Calculations on BeO$_{5}$Zn$_{4}$ (I$\bar{4}$) (bands: hse06, direction: fastest, kelvin: 600, field: 100, length: 50) with ensemble Monte Carlo (on r2SCAN's valleys corrected by HSE06) yield an electron drift velocity at 100 kV/cm and 600 K of 0.69 10⁷ cm/s, an electron ⟨E⟩ at 100 kV/cm, 600 K of 0.092 eV, an average electron velocity over the first 50 nm at 100 kV/cm and 600 K of 0.66 10⁷ cm/s and a Monte Carlo electron mobility along the field at 600 K of 78 cm² V⁻¹ s⁻¹.